First-principles data

compound	space group	method	result
InScTe₃	Cmc2₁, No. 36	r²SCAN+rVV10 and r²SCAN	hole Frohlich coupling 0.601; hole polaron binding 15 meV; hole polaron mass 0.50 m_e
NaSbP2S6	P21	r²SCAN	hole Frohlich coupling 4.73; hole polaron binding 106 meV; mean longitudinal polar phonon 21 meV
M-TaYO₄	C2/c, No. 15	r²SCAN	hole Frohlich coupling 4.01; hole polaron binding 297 meV; mean longitudinal polar phonon 70 meV
MgInGaF6	P312	r²SCAN	hole Frohlich coupling 9.61; mean longitudinal polar phonon 29 meV